First-principles data

Cd1 Mg3 S1 Se1 Te2 in Cm / PET-MAD-S 1.6 (machine-learned potential) / cell volume V: 468.4 Å³ / number of formula units Z: 2 / volume per atom: 29.27 Å³
Co9 Si4 Sm1 in I4/mcm / r2SCAN / cell volume V (Z = 4): 680.4 Å³ / volume per atom: 12.15 Å³
LaZn2 in Imma / PBEsol / cell volume V: 253.4 Å³ / number of formula units Z: 4
chromium tantalate in P2/m / r2SCAN+U / cell volume V (Z = 2): 142.2 Å³
Al3 Ga1 In1 P5 in Imm2 / PBE+D4 / cell volume V: 425.1 Å³ / number of formula units Z: 2 / volume per atom: 21.26 Å³
L10 CrPt in P4/mmm / r2SCAN / cell volume V (Z = 1): 28.58 Å³
HfSnS4 in P-4m2 / PBEsol / cell volume V: 124.9 Å³ / number of formula units Z: 1 / volume per atom: 20.81 Å³
HZO in I-4m2 / PBEsol / cell volume V (12 atoms): 168.7 Å³ / volume per atom: 14.06 Å³
Fe1 Ni1 Si1 in P6$_3$/mmc / PET-OMat-S (machine-learned potential) / cell volume V (6 atoms): 66.52 Å³ / volume per atom: 11.09 Å³
C1 N2 Nb2 Ti1 in P-6m2 / r2SCAN / cell volume V (Z = 1): 64.31 Å³
Al1 N3 Sc2 in P-3m1 / SevenNet-l3i5 (machine-learned potential) / cell volume V (Z = 1): 62.71 Å³
Ba1 O6 Rh1 W1 in P312 / MACE-MPA-0 (machine-learned potential) / cell volume V (9 atoms): 143.4 Å³ / volume per atom: 15.93 Å³